Ag₂ZnSiS₄ in Pc by HSE06 with spin-orbit coupling where it matters, averaged at 300 K, over all directions -> mean hole mass in HSE06 1.12 mₑ
K₆Mg₃H₄F₈ in I-4m2, carriers: holes by HSE06 with spin-orbit coupling where it matters, averaged at 300 K, over all directions -> mean hole mass in HSE06 1.30 mₑ
orthorhombic AIS by HSE06 with spin-orbit coupling where it matters, averaged at 300 K, over all directions -> mean hole mass in HSE06 1.14 mₑ